Crystal & Symmetry & Theory & Energy above the convex hull [meV/atom] & Cohesive energy per atom [eV atom⁻¹] & Mass per unit volume [g/cm3] & Formation energy with SOC [eV atom⁻¹] \\
\hline
potassium calcium mercury bromide K2CaHgBr6 & R3, rhombohedral & r2SCAN+rVV10 & 54 & 2.99 & 4.02 & -1.611 \\